Crystal & Space group & System & Theory & Remark & Result \\
\hline
quartz (silicon dioxide) & P3$_2$21 & H-O pair (H$_{\mathrm{i}}$–O$_{\mathrm{i}}$) & PBE0 & H_i–O_i(-3) may not be converged; at or just beyond a band edge in HSE06 & ε(1−/3−) − E$_v$ 8.21 eV; E$_c$ − ε(1−/3−) 0.34 eV \\
zinc gallate spinel & - & O self-interstitial & r²SCAN with HSE06 band edges & - & ε(1+/0) − E$_v$ 1.35 eV; E$_c$ − ε(1+/0) 3.05 eV; ε(0/1−) − E$_v$ 4.00 eV; E$_c$ − ε(0/1−) 0.40 eV; ε(1−/2−) − E$_v$ 4.34 eV \\
magnesium tantalate & Pbcn & Mg self-interstitial & HSE06 & further charges may be stable & ε(2+/1+) − E$_v$ 4.94 eV; E$_c$ − ε(2+/1+) 0.82 eV; ε(1+/0) − E$_v$ 5.00 eV; E$_c$ − ε(1+/0) 0.76 eV \\
La$_3$AgSiSe$_7$ & P6$_3$ & vacant Ag site & HSE06 & - & ε(1+/0) − E$_v$ 0.24 eV; E$_c$ − ε(1+/0) 2.12 eV; ε(0/1−) − E$_v$ 0.50 eV; E$_c$ − ε(0/1−) 1.86 eV \\
BiTeI & P21/m & interstitial H & r²SCAN+rVV10 with HSE06 band edges & further charges may be stable & ε(1+/1−) − E$_v$ 1.23 eV; E$_c$ − ε(1+/1−) 0.49 eV \\
Sr$_4$Se$_3$S & R$\bar{3}$m & vacant S site & HSE06 & further charges may be stable & ε(2+/1+) − E$_v$ 1.38 eV; E$_c$ − ε(2+/1+) 1.71 eV; ε(1+/0) − E$_v$ 2.50 eV; E$_c$ − ε(1+/0) 0.59 eV \\
zinc antimonite & P4$_2$/mbc & H interstitial & r²SCAN with HSE06 band edges & - & ε(1+/1−) − E$_v$ 2.74 eV; E$_c$ − ε(1+/1−) 0.89 eV \\
hafnium dioxide & Pca2$_1$ & O-site P, site at 0.13 0.43 0.36, multiplicity 4, Wyckoff letter a & HSE06 & further charges may be stable & ε(3+/1+) − E$_v$ 2.86 eV; E$_c$ − ε(3+/1+) 3.22 eV; ε(1+/1−) − E$_v$ 3.33 eV; E$_c$ − ε(1+/1−) 2.76 eV \\
In$_7$GaP$_8$ & F$\bar{4}$3m & P-site O, crystallographic site 16e, x/a = 0.88, y/b = 0.88, z/c = 0.88 & HSE06 & - & ε(1+/0) − E$_v$ 1.22 eV; E$_c$ − ε(1+/0) 0.19 eV \\
Ga$_7$BN$_8$ & Cm & Ga-site Cr, Wyckoff 4b, (x, y, z) = (0.34, 0.24, 0.17) & r²SCAN with HSE06 band edges & - & ε(3+/2+) − E$_v$ 0.37 eV; E$_c$ − ε(3+/2+) 3.02 eV; ε(2+/1+) − E$_v$ 0.80 eV; E$_c$ − ε(2+/1+) 2.59 eV; ε(1+/0) − E$_v$ 1.89 eV; E$_c$ − ε(1+/0) 1.51 eV \\
indium monotelluride & R3m & Te-site As, site at 0 0 0.49, multiplicity 3, Wyckoff letter a & HSE06 & - & ε(0/1−) − E$_v$ 0.03 eV; E$_c$ − ε(0/1−) 0.99 eV \\
Sr$_4$RhTaO$_8$ & Cmmm & vacant O site, Wyckoff 4i, at 0 0.16 0 in direct coordinates & DD-RSH-CAM & further charges may be stable & ε(2+/1+) − E$_v$ 1.74 eV; E$_c$ − ε(2+/1+) 3.42 eV; ε(1+/0) − E$_v$ 2.63 eV; E$_c$ − ε(1+/0) 2.53 eV \\
CsTa3O6(SeO3)2 & P-3m1 & W on Ta's site, site 2d at 1/3 2/3 0.3 & DD-RSH-CAM & further charges may be stable & ε(1+/0) − E$_v$ 4.31 eV; E$_c$ − ε(1+/0) 1.46 eV; ε(0/2−) − E$_v$ 4.62 eV; E$_c$ − ε(0/2−) 1.16 eV \\
PZT 50/50 & I4mm & vacant O site, site at 0 0 0.45, multiplicity 2, Wyckoff letter a & r²SCAN with HSE06 band edges & further charges may be stable & ε(2+/0) − E$_v$ 2.86 eV; E$_c$ − ε(2+/0) 0.54 eV \\
monoclinic zirconium oxide & - & O-site C & HSE06 & C_O(+6) may not be converged; the host may rearrange around C_O(+4) & ε(6+/4+) − E$_v$ 2.47 eV; E$_c$ − ε(6+/4+) 2.73 eV \\
BZO & I4/mcm & Zr-site Ni & HSE06 & further charges may be stable & ε(2+/0) − E$_v$ 0.97 eV; E$_c$ − ε(2+/0) 3.73 eV; ε(0/2−) − E$_v$ 1.01 eV; E$_c$ − ε(0/2−) 3.69 eV \\
MgCd$_4$S$_5$ & I$\bar{4}$ & S-site F, Wyckoff position 8g (0.1, 0.81, 0.76) & r²SCAN+rVV10 with HSE06 band edges & further charges may be stable & ε(1+/1−) − E$_v$ 2.16 eV; E$_c$ − ε(1+/1−) 0.43 eV \\
LaZnPO & P4/nmm & N on O's site & HSE06 & - & ε(0/1−) − E$_v$ 0.02 eV; E$_c$ − ε(0/1−) 1.42 eV \\
Hf2N2Se & P63/mmc & N vacancy & r²SCAN with HSE06 band edges & further charges may be stable & ε(3+/2+) − E$_v$ 0.19 eV; E$_c$ − ε(3+/2+) 1.28 eV; ε(2+/1+) − E$_v$ 0.40 eV; E$_c$ − ε(2+/1+) 1.07 eV; ε(1+/0) − E$_v$ 1.46 eV; E$_c$ − ε(1+/0) 0.01 eV \\
pyrope (Mg$_3$Al$_2$Si$_3$O$_{12}$) & - & Al-site Ti & DD-RSH-CAM & - & ε(1+/0) − E$_v$ 4.94 eV; E$_c$ − ε(1+/0) 4.30 eV; ε(0/1−) − E$_v$ 7.64 eV; E$_c$ − ε(0/1−) 1.60 eV \\
wurtzite-stannite Cu$_2$CdSiSe$_4$ & - & Cu-site Cr & HSE06 & - & ε(1+/0) − E$_v$ 0.74 eV; E$_c$ − ε(1+/0) 0.83 eV \\
Be$_2$TeSe & I$\bar{4}$2d & Se-site As & HSE06 & - & ε(0/1−) − E$_v$ 0.62 eV; E$_c$ − ε(0/1−) 2.34 eV \\
Ag$_2$CdSiTeSe$_3$ & Cm & Cd-site In & DD-RSH-CAM & - & ε(1+/0) − E$_v$ 1.40 eV; E$_c$ − ε(1+/0) 0.12 eV; ε(0/1−) − E$_v$ 1.46 eV; E$_c$ − ε(0/1−) 0.05 eV \\
alumotantite (aluminium tantalate) & - & O-site N, Wyckoff position 8d at (0.23, 0.19, 0.08) & r²SCAN with HSE06 band edges & - & ε(3+/2+) − E$_v$ 1.03 eV; E$_c$ − ε(3+/2+) 3.93 eV; ε(0/1−) − E$_v$ 2.19 eV; E$_c$ − ε(0/1−) 2.77 eV \\